DFT results

According to r2SCAN, Sm5Co7BH9 (space group No. 129) has a modulus of rigidity of 52 GPa and a Young modulus of 131 GPa.
At the r2SCAN level, ZnCrN2 (space group No. 122) shows a modulus of rigidity of 75.1 GPa, a Young modulus of 198 GPa, a lateral contraction ratio ν of 0.32, a mass density of 5.39 g/cm^3, an inverse volume compressibility of 184 GPa and a universal anisotropic index of 0.62.
At the r2SCAN level, ordered Sr0.25Ca0.75Pd2 (space group No. 160) shows a modulus of rigidity of 37.4 GPa, a Young modulus of 99.9 GPa, a lateral contraction ratio ν of 0.33, a mass density of 7.65 g/cm^3, an inverse volume compressibility of 101 GPa and a universal anisotropic index of 0.30.
According to r2SCAN, WNiRhIr (space group No. 119) has a modulus of rigidity of 146 GPa, a Young modulus of 379 GPa, a lateral contraction ratio ν of 0.30, a mass density of 16.5 g/cm^3, an inverse volume compressibility of 316 GPa and a universal anisotropic index of 0.57.
According to r2SCAN+rVV10, Cs2UO4 (space group No. 139) has a modulus of rigidity of 26 GPa and a Young modulus of 67 GPa.
According to r2SCAN+rVV10, Sr3AsP2 (space group No. 189) has a modulus of rigidity of 28 GPa and a Young modulus of 70 GPa.
At the r2SCAN level, YMg4Ga2 (space group No. 136) shows a modulus of rigidity of 26.4 GPa, a Young modulus of 68.1 GPa, a lateral contraction ratio ν of 0.29, a mass density of 3.59 g/cm^3, an inverse volume compressibility of 53.5 GPa and a universal anisotropic index of 1.6.
According to r2SCAN+rVV10, GeSeF (space group No. 12) has a modulus of rigidity of 10.3 GPa, a Young modulus of 25.5 GPa, a lateral contraction ratio ν of 0.24, a mass density of 4.14 g/cm^3, an inverse volume compressibility of 11.0 GPa and a universal anisotropic index of 7.7.
At the r2SCAN level, BaCa4Ge2N6 (space group No. 12) shows a modulus of rigidity of 38 GPa and a Young modulus of 99 GPa.
At the r2SCAN level, Ti4MoN4 (space group I4/m) shows a modulus of rigidity of 177 GPa and a Young modulus of 436 GPa.
According to r2SCAN, Sr3Ni2Sn3 (space group No. 12) has a modulus of rigidity of 21.1 GPa, a Young modulus of 53.9 GPa, a lateral contraction ratio ν of 0.28, a mass density of 5.62 g/cm^3, an inverse volume compressibility of 38.7 GPa and a universal anisotropic index of 1.6.
According to r2SCAN, TaPt5 (space group No. 65) has a modulus of rigidity of 89.3 GPa, a Young modulus of 241 GPa, a lateral contraction ratio ν of 0.35, a mass density of 20.6 g/cm^3, an inverse volume compressibility of 267 GPa and a universal anisotropic index of 0.32.
At the r2SCAN+U level, LiBaCrF6 (space group No. 14) shows a modulus of rigidity of 21.2 GPa, a Young modulus of 54.3 GPa, a lateral contraction ratio ν of 0.28, a mass density of 4.28 g/cm^3, an inverse volume compressibility of 33.3 GPa and a universal anisotropic index of 1.8.
At the r2SCAN+rVV10 level, BaSbF (space group No. 11) shows a modulus of rigidity of 19.0 GPa, a Young modulus of 49.9 GPa, a lateral contraction ratio ν of 0.31, a mass density of 5.35 g/cm^3, an inverse volume compressibility of 43.4 GPa and a universal anisotropic index of 0.75.
According to r2SCAN+U+rVV10, Rb3W2Cl9 (space group No. 194) has a modulus of rigidity of 8.4 GPa, a Young modulus of 21.9 GPa, a lateral contraction ratio ν of 0.30, a mass density of 4.14 g/cm^3, an inverse volume compressibility of 18.1 GPa and a universal anisotropic index of 0.89.
According to r2SCAN+U, Sr3Hf2VO9 (space group No. 12) has a modulus of rigidity of 102 GPa, a Young modulus of 255 GPa, a lateral contraction ratio ν of 0.25, a mass density of 6.90 g/cm^3, an inverse volume compressibility of 172 GPa and a universal anisotropic index of 0.14.